Simulation summary

## Zr4TiO5 (C2/m)
PBEsol+DMFT results
electronic specific heat coefficient: 8.85 mJ/(mol K²)

## PdRhIn2 intermetallic (Fm-3m)
PBEsol+DMFT results
electronic specific heat coefficient: 4.980 mJ/(mol K²)

## Ti2Mo2C3N (R-3m), using the Ti2Cr2C3N cell parameters
PBEsol+DMFT results
electronic specific heat coefficient: 6.104 mJ/(mol K²)

## CrIr5 (P4/mmm), (110) surface, 3.8 Å film
PBEsol+DMFT results
electronic specific heat coefficient: 32.184 mJ/(mol K²)

## C11b MoGe2
PBEsol+DMFT results
electronic specific heat coefficient: 1.344 mJ/(mol K²)

## HfNbSeSTe2 (P1)
PBEsol+DMFT results
electronic specific heat coefficient: 8.532 mJ/(mol K²)

## TiAl12 intermetallic (Im-3)
PBEsol+DMFT results
electronic specific heat coefficient: 19.27 mJ/(mol K²)

## Sc4HfTiIn6 (I4/mmm)
PBEsol+DMFT results
electronic specific heat coefficient: 34.55 mJ/(mol K²)

## niobium vanadium selenide NbVSe4 (C2/m)
PBEsol+DMFT results
electronic specific heat coefficient: 33.162 mJ/(mol K²)

## α-Ti (P6_3/mmc), under biaxial strain of +1.5% in the (10-10) plane
PBEsol+DMFT results
electronic specific heat coefficient: 2.830 mJ/(mol K²)
measured: unstrained Ti (α (hcp), P63/mmc): Sommerfeld coefficient 3.45 mJ/(mol K²)

## MoGeO2 (R-3m), (11-20) surface plane, film 5.6 angstroms in thickness
PBEsol+DMFT results
electronic specific heat coefficient: 3.032 mJ/(mol K²)

## V3CrB8 (P6/mmm)
PBEsol+DMFT results
electronic specific heat coefficient: 18.72 mJ/(mol K²)

## CoSi2 (Pnnm)
PBEsol+DMFT results
electronic specific heat coefficient: 3.480 mJ/(mol K²)
measured: CoSi2 (Fm-3m): Sommerfeld coefficient 3.69 mJ/(mol K²) (low-temperature specific heat)

## Mo3Co3Ag2 (Pmm2)
PBEsol+DMFT results
electronic specific heat coefficient: 65.512 mJ/(mol K²)

## Ni6AgAl2 intermetallic (Fmmm), using the Pd6AgAl2 cell parameters
PBEsol+DMFT results
electronic specific heat coefficient: 40.716 mJ/(mol K²)

## NiZnGaAl intermetallic (F-43m)
PBEsol+DMFT results
electronic specific heat coefficient: 5.236 mJ/(mol K²)

## zinc rhodium telluride ZnRhTe (F-43m), under biaxial strain of -2.4% in the (110) plane
PBEsol+DMFT results
electronic specific heat coefficient: 3.357 mJ/(mol K²)

## Co2IrNi3Ga2 (P-4m2), +1.5% biaxial strain in the (001) plane, other dimensions held
PBEsol+DMFT results
electronic specific heat coefficient: 110.08 mJ/(mol K²)

## RuCo2Ir2ZnGa2 (P4mm)
PBEsol+DMFT results
electronic specific heat coefficient: 73.768 mJ/(mol K²)

## lanthanum rhodium phosphide LaRhP (P6_3/mmc), (11-20) surface plane, film 4.1 angstroms in thickness
PBEsol+DMFT results
electronic specific heat coefficient: 12.216 mJ/(mol K²)

## zirconium nickel antimonide Zr2Ni2Sb, (100)-cut slab, thickness t ≈ 10 Å (ordered-cell indices), Au substitution at the outermost Ni sites
PBEsol+DMFT results
electronic specific heat coefficient: 7.585 mJ/(mol K²)

## iron indium sulfide Fe2InS2 (I4/mmm)
PBEsol+DMFT results
electronic specific heat coefficient: 4.355 mJ/(mol K²)

## Co9ZnGa2 intermetallic (P4/mmm)
PBEsol+DMFT results
electronic specific heat coefficient: 159.6 mJ/(mol K²)

## Ta4NiCo intermetallic (I422), uniaxially strained by +1% along [001]
PBEsol+DMFT results
electronic specific heat coefficient: 14.892 mJ/(mol K²)

## tetragonal Mo2B (I4/mcm)
PBEsol+DMFT results
electronic specific heat coefficient: 5.532 mJ/(mol K²)
measured: Sommerfeld coefficient 8.52 mJ/(mol K²)

## lithium rhodium silicide LiRhSi2 (P2_1/m)
PBEsol+DMFT results
electronic specific heat coefficient: 2.552 mJ/(mol K²)

## tantalum molybdenum boride TaMo2B2 (P4/mbm), under biaxial strain of +0.8% in the (001) plane
PBEsol+DMFT results
electronic specific heat coefficient: 6.915 mJ/(mol K²)

## hafnium nickel gallium nitride Hf4NiGaN2 (P-6m2)
PBEsol+DMFT results
electronic specific heat coefficient: 12.760 mJ/(mol K²)

## Ir2CoNi (I-4m2), (100) surface, 5.4 Å film
PBEsol+DMFT results
electronic specific heat coefficient: 33.420 mJ/(mol K²)

## titanium sulfide Ti2S (P6_3/mmc)
PBEsol+DMFT results
electronic specific heat coefficient: 5.367 mJ/(mol K²)

## cobalt platinum silicide CoPtSi4 (P4/mmm), at 3 GPa
PBEsol+DMFT results
electronic specific heat coefficient: 3.048 mJ/(mol K²)

## TiW2 intermetallic (I4/mmm), (001) surface plane, film 4.7 angstroms in thickness
PBEsol+DMFT results
electronic specific heat coefficient: 6.138 mJ/(mol K²)